| compound | space group | theory | result |
|---|---|---|---|
| ScZnAl | P63/mmc | r2SCAN | volume of the unit cell 106.0 Å³; number of formula units Z 2; volume per atom 17.66 Å³ |
| Rb<sub>2</sub>LiGaBr<sub>6</sub> | Fm-3m | r2SCAN+rVV10 | conventional cell volume 1148 Å³; number of atoms in the cell 40; volume per atom 28.70 Å³ |